Simulation summary

DFT (PBE) predicts that Al2InYSc2N6 (P1) has a volume of the unit cell of 164.7 Å³ and a number of formula units Z of 1.

r2SCAN+rVV10 gives CrSb2Se6 (R3) a volume of the unit cell (hexagonal axes, Z = 3) of 695.1 Å³.

DFT (PBEsol) gives Au3LuAs2 (C2/m) a volume of the unit cell (Z = 4) of 471.4 Å³ and a volume per atom of 19.64 Å³.

r2SCAN meta-GGA predicts that MoRe2Ti5 (Pmm2) has a volume of the unit cell (Z = 1) of 127.6 Å³ and a volume per atom of 15.95 Å³.